K₂NaP (Cmcm, No. 63) (element: Na) was studied in PBEsol, harmonic, where its ratio of the lowest phonon gap's upper edge to its lower (1 if there is no gap) by PBEsol equals 1.12, its zero-point energy by PBEsol equals 22.0 meV per atom, its vibrational entropy at 298 K by PBEsol equals 170.0 J/(mol K), its mean frequency of Na's vibrations by PBEsol equals 148 cm⁻¹, its mean force constant of Na by PBEsol equals 38 N/m and its root-mean-square displacement of Na along one axis at 0 K by PBEsol equals 0.0831 Å.
Cs2TeI6 (Fm-3m) (element: Cs) was studied in PBEsol, harmonic, where its ratio of the lowest phonon gap's upper edge to its lower (1 if there is no gap) by PBEsol equals 1.61, its zero-point energy by PBEsol equals 11.3 meV per atom, its vibrational entropy at 298 K by PBEsol equals 549.9 J/(mol K), its harmonic heat capacity at 298 K by PBEsol equals 222.3 J/(mol K) and its mean frequency of Cs's vibrations by PBEsol equals 35 cm⁻¹.
Within PBEsol, harmonic, TiGeO₄ (P2/c, No. 13) is found to have a ratio of the lowest phonon gap's upper edge to its lower (1 if there is no gap) by PBEsol of 1, a zero-point energy by PBEsol of 75.4 meV per atom, a vibrational entropy at 298 K by PBEsol of 90.6 J/(mol K) and a harmonic heat capacity at 298 K by PBEsol of 108.0 J/(mol K).
Within PBEsol, harmonic, LiNi₃O₄ (Pm3̄m, No. 221) is found to have a ratio of the lowest phonon gap's upper edge to its lower (1 if there is no gap) by PBEsol of 1, a zero-point energy by PBEsol of 56.7 meV per atom, a vibrational entropy at 298 K by PBEsol of 157.6 J/(mol K) and a harmonic heat capacity at 298 K by PBEsol of 164.8 J/(mol K).
chromium diphosphide (CrP₂) (Cmc2₁, No. 36) was studied in PBEsol, harmonic, where its ratio of the lowest phonon gap's upper edge to its lower (1 if there is no gap) by PBEsol equals 1.07, its zero-point energy by PBEsol equals 61.3 meV per atom and its vibrational entropy at 298 K by PBEsol equals 52.2 J/(mol K).
Within PBEsol, harmonic, BaB₂C₆ (P6/mmm, No. 191) is found to have a ratio of the lowest phonon gap's upper edge to its lower (1 if there is no gap) by PBEsol of 1, a zero-point energy by PBEsol of 137.8 meV per atom and a vibrational entropy at 298 K by PBEsol of 105.3 J/(mol K).
K₄OI₂ (I4/mmm, No. 139) (element: K) was studied in PBEsol, harmonic, where its ratio of the lowest phonon gap's upper edge to its lower (1 if there is no gap) by PBEsol equals 1.12, its zero-point energy by PBEsol equals 20.7 meV per atom, its vibrational entropy at 298 K by PBEsol equals 322.0 J/(mol K), its harmonic heat capacity at 298 K by PBEsol equals 168.7 J/(mol K), its mean frequency of K's vibrations by PBEsol equals 107 cm⁻¹ and its root-mean-square displacement of K along one axis at 298 K by PBEsol equals 0.176 Å.
rock-salt YS (Fm-3m) (element: Y, at: L) was studied in PBEsol, harmonic, where its ratio of the lowest phonon gap's upper edge to its lower (1 if there is no gap) by PBEsol equals 1.94, its zero-point energy by PBEsol equals 37.3 meV per atom, its vibrational entropy at 298 K by PBEsol equals 59.8 J/(mol K), its harmonic heat capacity at 298 K by PBEsol equals 45.6 J/(mol K), its lowest phonon at L (negative if imaginary) by PBEsol equals 101 cm⁻¹ and its mean frequency of Y's vibrations by PBEsol equals 133 cm⁻¹.